DFT results

niobium cobalt carbide (NbCoC<sub>2</sub>) (P4/mmm) by PBEsol+DMFT => Sommerfeld constant 6.452 mJ/(mol K²)
Co<sub>2</sub>GaZr Heusler alloy by PBEsol+DMFT => Sommerfeld constant 24.020 mJ/(mol K²)
SrRuO<sub>3</sub> (monostrontium ruthenate) (Pnma) by PBEsol+DMFT => Sommerfeld constant 33.720 mJ/(mol K²); vs experiment: Sommerfeld coefficient 33 mJ/(mol K²)
hafnium titanium molybdenum telluride (HfTi<sub>3</sub>MoTe<sub>10</sub>) (P3m1) by PBEsol+DMFT => Sommerfeld constant 18.65 mJ/(mol K²)
intermetallic Ni<sub>2</sub>AgIn (P4/mmm) by PBEsol+DMFT => Sommerfeld constant 3.736 mJ/(mol K²)
nickel bismuth sulfide (Ni<sub>2</sub>BiS) (Pmma), nanosheet, 1-layer-thick film by PBEsol+DMFT => Sommerfeld constant 6.820 mJ/(mol K²)
titanium vanadium platinum sulfide (TiVPtS<sub>6</sub>) (Cm), (010) plane strained biaxially by -2% by PBEsol+DMFT => Sommerfeld constant 34.209 mJ/(mol K²)
CsLaO<sub>6</sub>RbRu (F-43m) by PBEsol+DMFT => Sommerfeld constant 23.59 mJ/(mol K²)
iron cobalt carbide (FeCoC) (P2/m), m/n superlattice, m = 1, n = 1 by PBEsol+DMFT => Sommerfeld constant 18.357 mJ/(mol K²)
intermetallic TaPt<sub>2</sub>Ni (I4/mmm) by PBEsol+DMFT => Sommerfeld constant 4.572 mJ/(mol K²)
intermetallic Mn<sub>3</sub>Fe<sub>3</sub>Co<sub>2</sub>Ni<sub>2</sub> (P4mm), (001) plane strained biaxially by -2.25% by PBEsol+DMFT => Sommerfeld constant 99.56 mJ/(mol K²)
Ta3NbAs4 (C2) by PBEsol+DMFT => Sommerfeld constant 0.888 mJ/(mol K²)
intermetallic Co<sub>3</sub>Cu<sub>3</sub>Ni<sub>2</sub> (P2/m) by PBEsol+DMFT => Sommerfeld constant 147.12 mJ/(mol K²)
intermetallic Cr<sub>7</sub>Ir (I4/mmm) by PBEsol+DMFT => Sommerfeld constant 43.168 mJ/(mol K²)
intermetallic TiAu<sub>2</sub> (I4/mmm), biaxially strained by +2.4% in the (100) plane, cell otherwise fixed by PBEsol+DMFT => Sommerfeld constant 9.354 mJ/(mol K²)
CoNi2In (I-4m2) by PBEsol+DMFT => Sommerfeld constant 76.36 mJ/(mol K²)
intermetallic ZrNi<sub>8</sub> (I4/mmm), keeping the ZrIr<sub>8</sub> lattice by PBEsol+DMFT => Sommerfeld constant 137.70 mJ/(mol K²)
tantalum niobium chromium nitride (TaNb<sub>2</sub>CrN<sub>2</sub>) (P4/nmm), (100) facet, 4.6 Å slab by PBEsol+DMFT => Sommerfeld constant 10.266 mJ/(mol K²)
Hf3ZrRh2 (P4mm) by PBEsol+DMFT => Sommerfeld constant 11.142 mJ/(mol K²)
nickel antimonide (Ni<sub>3</sub>Sb) (I4/mmm) by PBEsol+DMFT => Sommerfeld constant 5.628 mJ/(mol K²)
LiZrPd2 (P63/mmc) by PBEsol+DMFT => Sommerfeld constant 4.844 mJ/(mol K²)
Heusler NbCo2Al (Fm-3m) by PBEsol+DMFT => Sommerfeld constant 25.528 mJ/(mol K²)
hafnium vanadium aluminum nitride (HfVAl<sub>2</sub>N<sub>2</sub>) (Amm2) by PBEsol+DMFT => Sommerfeld constant 10.440 mJ/(mol K²)
titanium tungsten arsenide (TiWAs<sub>2</sub>) (Pmc2<sub>1</sub>) by PBEsol+DMFT => Sommerfeld constant 3.352 mJ/(mol K²)